Calculated properties

TaMo₂B₄ in Immm, No. 71 by r²SCAN => volume of the conventional unit cell (Z = 2) 137.1 Å³, volume per atom 9.790 Å³
HfGeN2 in P4/mmm by PET-MAD-S 1.6 (machine-learned potential) => volume of the conventional unit cell 46.50 Å³, number of atoms in the cell 4
La₂Ni₁₂Zn₂Al₃ in R32, No. 155 by r²SCAN => volume of the conventional unit cell (hexagonal axes, Z = 3) 769.5 Å³
WSi₂ in Pnma, No. 62 by PBEsol => conventional cell volume (12 atoms) 168.5 Å³
BiScF6 in R-3 by r²SCAN (remark: doubtful) => volume of the unit cell (hexagonal axes, 24 atoms) 470.6 Å³
La₈AsP₃S₄ in R3̄m, No. 166 by r2SCAN+rVV10 => conventional cell volume (hexagonal axes, 48 atoms) 1281 Å³
Sn₄SSe₇ in C2, No. 5 by PBE => unit cell volume 820.2 Å³, number of formula units Z 2, volume per atom 34.17 Å³
Tl₂Pb₂CuO₆ in I4/mmm, No. 139 by PBE => cell volume V 341.8 Å³, number of atoms in the cell 22